Q: What does r2SCAN meta-GGA give for Cd2HgZnTeSe2S [Pm]?
A: The conventional cell volume (8 atoms) is 222.5 Å³.

Q: What does PET-OMat-S (machine-learned potential) give for NiAuAg6In4 [Cm]?
A: The unit-cell volume is 450.5 Å³ and the number of formula units Z is 2.

Task: estimate the r2SCAN meta-GGA result for ZrO [Pm-3m].
Answer: conventional cell volume (Z = 3) 85.14 Å³

Q: What does r2SCAN meta-GGA give for Ta2NbS6 [Cmcm]?
A: The unit cell volume is 739.4 Å³ and the number of atoms in the cell is 36.

Q: What does r2SCAN meta-GGA give for Ba2IrAuC [P4/mmm]?
A: The cell volume V (5 atoms) is 131.3 Å³.

Q: What does MACE-MPA-0 (machine-learned potential) give for LiFeSe2 [I-42d] (remark: not the ground state)?
A: The unit cell volume is 366.0 Å³ and the number of atoms in the cell is 16.

Q: What does DFT (PBEsol) give for Zn2Si2As3Sb [C2]?
A: The cell volume is 363.7 Å³ and the number of atoms in the cell is 16.

Q: What does DFT (PBEsol) give for CsTlF2 [Amm2]?
A: The unit cell volume is 198.5 Å³ and the number of formula units Z is 2.

Q: What does DFT (PBE) give for tetragonal perovskite SrSnO3?
A: The unit cell volume is 275.3 Å³, the number of atoms in the cell is 20 and the volume per atom is 13.76 Å³.

Q: What does r2SCAN meta-GGA give for Ti2TaAu [P4/mmm]?
A: The unit cell volume is 68.00 Å³ and the number of atoms in the cell is 4.

Q: What does PET-OMat-S (machine-learned potential) give for Ca6Mg2Cu3Ag [I4mm]?
A: The unit cell volume is 621.7 Å³ and the number of formula units Z is 2.

Q: What does DFT (PBEsol) give for InBN2 [P3m1]?
A: The volume of the conventional unit cell is 41.32 Å³, the number of atoms in the cell is 4 and the volume per atom is 10.33 Å³.

Q: What does HSE06 hybrid DFT give for CdZrCu4 [F-43m]?
A: The volume of the conventional unit cell is 351.0 Å³ and the number of formula units Z is 4.

Task: estimate the vdW-DF-cx result for IrAu3 [Pm-3m].
Answer: unit-cell volume 66.57 Å³ and number of formula units Z 1

Task: estimate the r2SCAN meta-GGA result for La3Ni2B2N3 [I4/mmm].
Answer: cell volume 281.2 Å³ and number of atoms in the cell 20

Task: estimate the r2SCAN meta-GGA result for ZrTi2PdN [P4/mmm].
Answer: unit cell volume 74.65 Å³, number of formula units Z 1 and volume per atom 14.93 Å³

Task: estimate the MS2 result for InAsO4 [C2221] (remark: doubtful: it relaxed to a cell whose proportions differ from the given one's by over 8%).
Answer: cell volume (24 atoms) 345.9 Å³

Q: What does DFT (PBE) give for CsCl-type MnHg [Pm-3m] (remark: not the ground state)?
A: The unit cell volume is 36.75 Å³ and the number of formula units Z is 1.

Task: estimate the r2SCAN meta-GGA result for Be50C19N8 [P-31m].
Answer: unit-cell volume 521.3 Å³, number of formula units Z 1 and volume per atom 6.770 Å³

Q: What does PBE+D3(BJ) give for ZnSnN2 [R3m]?
A: The unit cell volume (hexagonal axes) is 167.4 Å³ and the number of atoms in the cell is 12.

Task: estimate the r2SCAN+rVV10 result for MoSe2 [P-6m2].
Answer: unit cell volume 67.68 Å³ and number of atoms in the cell 3

Q: What does MACE-MPA-0 (machine-learned potential) give for Fe4PdPt4 [I4/mmm]?
A: The unit cell volume (Z = 2) is 257.6 Å³.

Task: estimate the r2SCAN+rVV10 result for BaZnSb2 [Pnma].
Answer: unit cell volume 480.5 Å³ and number of formula units Z 4

Q: What does r2SCAN meta-GGA give for InGaSbAs [R3m]?
A: The unit cell volume (hexagonal axes) is 347.2 Å³, the number of atoms in the cell is 12 and the volume per atom is 28.93 Å³.

Task: estimate the DFT (PBEsol) result for Ca2TiZrO6 [P4/mmm].
Answer: unit cell volume 125.7 Å³ and number of formula units Z 1

Q: What does DFT-LDA give for InGa5P4As2 [P3m1]?
A: The unit cell volume is 258.5 Å³ and the number of atoms in the cell is 12.

Q: What does r2SCAN meta-GGA give for KHfF5 [Immm]?
A: The conventional cell volume (Z = 2) is 280.3 Å³.

Q: What does r2SCAN meta-GGA give for Zr3RhIr2Zn3 [P-62m]?
A: The unit-cell volume (Z = 1) is 150.6 Å³ and the volume per atom is 16.73 Å³.

Q: What does DFT (PBE) give for MoSiC2 [R3m]?
A: The unit-cell volume (hexagonal axes, 12 atoms) is 140.4 Å³.

Q: What does r2SCAN+rVV10 give for YSc2In3Se6 [C2/m]?
A: The cell volume V is 623.9 Å³ and the number of atoms in the cell is 24.

Q: What does r2SCAN+SOC give for SrSnS3 [Cmcm]?
A: The unit cell volume (Z = 4) is 462.1 Å³ and the volume per atom is 23.11 Å³.

Task: estimate the r2SCAN meta-GGA result for Ac2PtZn3 [Pmm2].
Answer: cell volume (6 atoms) 148.4 Å³